Simulation summary

intermetallic Pd2ZrGa [No. 225] | PBE | volume of the unit cell (Z = 4): 269.4 Å³ | volume per atom: 16.84 Å³
Ge3Si5 [Amm2] | PET-MAD-S 1.6 (machine-learned potential) | volume of the unit cell: 337.2 Å³ | number of formula units Z: 2
intermetallic Ag4CuAu3Bi4 [No. 121] | r2SCAN | volume of the unit cell (24 atoms): 529.0 Å³ | volume per atom: 22.04 Å³
intermetallic Nb2Ni3 [No. 12] | HSE12 | volume of the unit cell: 132.7 Å³ | number of atoms in the cell: 10 | volume per atom: 13.27 Å³
calcium silver indium selenide CaAgInSe3 [No. 8] | r2SCAN+rVV10 | volume of the unit cell (12 atoms): 359.4 Å³
CuB3P2S2 [No. 115] | HSE06 | volume of the unit cell (8 atoms): 103.5 Å³
Mg2As2O7 [No. 2] | r2SCAN | volume of the unit cell: 260.9 Å³ | number of formula units Z: 2
lithium selenide Li2Se [No. 43] | PBEsol+D3 | volume of the unit cell (24 atoms): 394.7 Å³
lead bromide PbBr2 [No. 136] | PBEsol | volume of the unit cell (6 atoms): 224.4 Å³
SiC [P3m1] | Tersoff (force field) | volume of the unit cell: 125.0 Å³ | number of formula units Z: 6
ZnC4H4S4 [C2] | r2SCAN | volume of the unit cell: 435.6 Å³ | number of formula units Z: 2
Al4P3Sb [No. 25] | PBE | volume of the unit cell: 183.1 Å³ | number of formula units Z: 1 | volume per atom: 22.88 Å³